Computed values

According to r2SCAN, tetragonal Sc3Y2 in I4/mmm, #139 has a shear modulus of 28.6 GPa, an E of 71.1 GPa, a transverse contraction ratio of 0.24, a crystal density of 3.62 g/cm³, a B of 46.2 GPa and a universal anisotropic index of 0.99.
According to r2SCAN with spin–orbit coupling, hole transport in orthorhombic GeMg2N4Ti in Pmn2_1, #31 has a maximum PF/τ at 300 K of 12 ×10¹⁰ W/(m K² s), a maximum PF/τ at 600 K of 28 ×10¹⁰ W/(m K² s) and a maximum PF/τ at 900 K of 34 ×10¹⁰ W/(m K² s).
According to HSE06, LaAg5S4 in C2/m has a theoretical lowest direct bandgap of 1.13 eV and a theoretical fundamental gap including spin–orbit effects of 1.10 eV.
At the r2SCAN level, Pd5B2 in C2/c shows a λ⟨ω²⟩ (r2SCAN) of 222 meV² and an ω_log of 16.7 meV.
At the r2SCAN level, monoclinic BaMg2Si2 in P2_1/m, #11 shows a reflectance at a wavelength of 450 nm of 52 %, a reflectance at a wavelength of 550 nm of 47 %, a reflectance at a wavelength of 633 nm of 45 % and a reflectance at a wavelength of 650 nm of 45 %.
At the r2SCAN+rVV10 level, a rhombohedral CuRhO2(10-14)/tetragonal SnO2(110) stack shows a minimum interfacial distance of 1.85 angstrom.
At the r2SCAN+U level, monoclinic Ca2NbO6W in P2_1/c, #14 (at 600 K) shows a lattice thermal conductivity of 2.8 W m⁻¹ K⁻¹, a lattice contribution to thermal conductivity in the isotopically pure limit of 2.8 W m⁻¹ K⁻¹, a lattice thermal conductivity at a grain size of 100 nm of 2.4 W m⁻¹ K⁻¹, a lattice heat diffusivity of 0.89 mm²/s, a volumetric specific heat at constant volume of 3.17 MJ/(m³ K) and a heat-capacity-weighted anharmonic linewidth (% of frequency) of 5.1.
At the HSEsol+SOC level, rhombohedral CaIn2Pt4Sn in R-3m, #166 (on the lattice of CaAu4In2Sn) (remark: doubtful: it relaxed to a cell whose proportions differ from the given one's by over 8%) shows an electronic density of states near the Fermi level (within about 0.2 eV) of 0.255 states/eV per atom.
According to r2SCAN, rhombohedral Ag2Al2Ga in R-3m, #166 has an unscreened Drude plasma energy of 7.48 eV, a smallest principal Drude plasma energy ħω_p of 6.23 eV, a lowest plasmon energy of 11.98 eV, a negative of the ratio of the real to the imaginary part of the permittivity at 633 nm of 0.97, a fraction of incident sunlight absorbed by an opaque specimen of 19 % and a visible light transmittance of a 10 nm film of 11 %.
According to TM, trigonal Pd2Zn3 in P-3m1, #164 (+1% biaxial strain in the (0001) plane) has a volume of 15.8 A^3/atom.
According to r2SCAN+rVV10, monoclinic PS4V in C2/m, #12 has an electron occupation of the 3d subshell per vanadium atom of 3.6, a normalized first moment of the occupied V 3d projected density of states about the VBM of -1.80 eV, an electron occupation of the 3p subshell per phosphorus atom of 2.8, an electron occupation of the 3p subshell per sulfur atom of 4.5 and a normalized first moment of the occupied S 3p projected density of states about the VBM of -3.25 eV.
According to HSE06, monoclinic Cl6CrIn2Tl2 in C2/m, #12 has a magnitude of the largest Cr magnetic moment within atomic spheres of 3.46 μB.